Computed values

fluorite ThO₂ by PET-MAD-S 1.6 (machine-learned potential) => lattice thermal conductivity at room temperature, averaged over x, y and z 12.69 W/(m·K), mean phonon thermal conductivity κph at room temperature, excluding phonon-isotope scattering 12.70 W/(m·K); vs experiment: thermal conductivity 10 W/(m K)
Y₂CN₂O₂ [P6₃/mmc, hexagonal] by PET-MAD-S 1.6 (machine-learned potential) => lattice thermal conductivity at room temperature, averaged over x, y and z 9.378 W/(m·K), phonon thermal conductivity perpendicular to the c-axis at room temperature 10.48 W/(m·K), κL,c(300 K) 7.165 W/(m·K), mean phonon thermal conductivity κph at room temperature, excluding phonon-isotope scattering 9.381 W/(m·K)
SnSiO₄ [Cmmm, orthorhombic], at 5 GPa by PET-OMat-S+D3(BJ) (machine-learned potential) => lattice thermal conductivity at room temperature, averaged over x, y and z 32.43 W/(m·K), mean phonon thermal conductivity κph at room temperature, excluding phonon-isotope scattering 33.84 W/(m·K)
RbLi₂Sb [R-3m, rhombohedral] by DFT-PBEsol (remark: doubtful) => lattice thermal conductivity at room temperature, averaged over x, y and z 1.359 W/(m·K), κL,c(300 K) 0.493 W/(m·K)
In₂AlAsSb₂ [I-4m2, tetragonal] by PET-OMat-S (machine-learned potential) => lattice thermal conductivity at room temperature, averaged over x, y and z 11.49 W/(m·K), phonon thermal conductivity perpendicular to the c-axis at room temperature 12.70 W/(m·K), mean phonon thermal conductivity κph at room temperature, excluding phonon-isotope scattering 11.55 W/(m·K)
tetragonal HfO₂, -1.2% biaxial strain in the (001) plane by PET-OMAD-S (machine-learned potential) => lattice thermal conductivity at room temperature, averaged over x, y and z 5.221 W/(m·K), phonon thermal conductivity perpendicular to the c-axis at room temperature 5.617 W/(m·K), κL,c(300 K) 4.430 W/(m·K), mean phonon thermal conductivity κph at room temperature, excluding phonon-isotope scattering 5.227 W/(m·K); vs experiment: unstrained HfO2 (monoclinic, P21/c): thermal conductivity 1.14 W/(m K); unstrained HfO2 (phase not stated): thermal conductivity 1.1 W/(m K) (298 K), thermal conductivity 1.73 W/(m K) (ceramic, density 9.0 g/cm3)
MgHg2ZnTe4 [R3m] by DFT (r2SCAN) (remark: doubtful) => lattice thermal conductivity at room temperature, averaged over x, y and z 1.152 W/(m·K), phonon thermal conductivity perpendicular to the c-axis at room temperature 1.391 W/(m·K), κL,c(300 K) 0.674 W/(m·K), mean phonon thermal conductivity κph at room temperature, excluding phonon-isotope scattering 1.165 W/(m·K)
BeZn3Te4 [P-43m] by DFT (r2SCAN) => lattice thermal conductivity at room temperature, averaged over x, y and z 15.57 W/(m·K), mean phonon thermal conductivity κph at room temperature, excluding phonon-isotope scattering 16.57 W/(m·K)
Sn2Ge3SiN8 [R3m], -1.5% uniaxial strain along [0001] by PET-OMat-S (machine-learned potential) => lattice thermal conductivity at room temperature, averaged over x, y and z 13.14 W/(m·K), phonon thermal conductivity perpendicular to the c-axis at room temperature 11.95 W/(m·K), κL,c(300 K) 15.52 W/(m·K), mean phonon thermal conductivity κph at room temperature, excluding phonon-isotope scattering 13.74 W/(m·K)
beta-SrCN₂ by DFT-PBEsol => lattice thermal conductivity at room temperature, averaged over x, y and z 8.184 W/(m·K), phonon thermal conductivity perpendicular to the c-axis at room temperature 7.764 W/(m·K), κL,c(300 K) 9.025 W/(m·K), mean phonon thermal conductivity κph at room temperature, excluding phonon-isotope scattering 8.208 W/(m·K)